Calculations on Mo4TiS8Se2 (space group No. 8) with LDA (remark: doubtful: it includes the strain energy of another functional's geometry) yield an E_f of -1.1 eV atom⁻¹.

Calculations on In3CuP2S2 (space group No. 42) with r²SCAN yield an E_f of -0.5 eV atom⁻¹.

Calculations on SrLiP (space group No. 216) with r²SCAN yield an E_f of -1.0 eV atom⁻¹.

Calculations on CrRbH2F6 (space group No. 15) with r2SCAN+U+rVV10 yield an E_f of -2.5 eV atom⁻¹.

With r²SCAN, we obtain for AuCu3-type PuPd3 (space group Pm-3m) an E_f of -0.7 eV atom⁻¹.

With r²SCAN, we obtain for BiKSeTe (space group No. 160) an E_f of -0.8 eV atom⁻¹.

Calculations on Sn2CdCa4 (space group No. 166) with r²SCAN yield an E_f of -0.7 eV atom⁻¹.

Calculations on Bi2AcRb3Se6 (space group No. 12) with r2SCAN+rVV10 yield an E_f of -1.3 eV atom⁻¹.

Calculations on Ta2Nb (space group No. 227) with rMS-RPBEl yield an E_f of 0.1 eV atom⁻¹.

Calculations on Mg7Cs4Ge6Sb10 (space group No. 161) with r2SCAN+rVV10 yield an E_f of -0.3 eV atom⁻¹.

Calculations on Nb3SI4Cl3 (space group No. 156) with r2SCAN+rVV10 yield an E_f of -1.2 eV atom⁻¹.

With r2SCAN+rVV10, we obtain for ZnTiNb2O8 (space group P2) an E_f of -2.9 eV atom⁻¹.